According to Boltzmann equation in r2SCAN, with Al's mass set to 52, Al2SiO5 (I41/amd) (temperature: 600, mass of: Al, mass: 52.0) has a r2SCAN Boltzmann-transport lattice thermal conductivity κ<sub>lat</sub> at 600 K, averaged over x, y and z, with the mass of one element artificially changed of 7.02 W m-1 K-1, a maximum directional κ<sub>L</sub> at 600 K from the r2SCAN phonon Boltzmann transport equation with one element's mass modified of 8.66 W m-1 K-1, a r2SCAN BTE phonon thermal conductivity κ<sub>ph</sub> in the direction of poorest heat conduction at 600 K, with one element assigned a different mass of 3.72 W m-1 K-1, a lattice thermal conductivity anisotropy κ<sub>max</sub>/κ<sub>min</sub> at 600 K with one element's mass changed (BTE, r2SCAN) of 2.33, a mean phonon thermal conductivity of the isotopically pure crystal at 600 K from the Boltzmann transport equation in r2SCAN, with the mass of one element altered of 7.02 W m-1 K-1 and an average phonon linewidth-to-frequency ratio at 600 K from the r2SCAN Boltzmann transport equation with the mass of one element modified of 3.82 %.